We ran r2SCAN on cubic perovskite MgCoH3 and found that its Bader partial charge averaged over Mg sites is 1.70 e, its Bader partial charge averaged over Co sites is 0.03 e and its Bader partial charge averaged over H sites is -0.58 e.